Q: What does r2SCAN give for MgSnO3 (space group Pnma)?
A: The magnetic moment per formula unit is 0.00 μB.

Q: What does r2SCAN give for GaPd2Y (space group Pnma)?
A: The total spin moment is 0.00 μB/formula unit.

Task: estimate the r2SCAN+rVV10 result for Cs2GaAlTe4 (space group C2).
Answer: magnetic moment 0.00 μB/formula unit

Task: estimate the r2SCAN+rVV10 result for Be4OF6 (space group P42/nmc).
Answer: total magnetic moment 0.00 μB/formula unit